DFT results

Bi4BrCl3O4 (space group Amm2) was studied in optB88-vdW, where its unit cell volume equals 485.5 Å³, its number of atoms in the cell equals 24 and its volume per atom equals 20.23 Å³.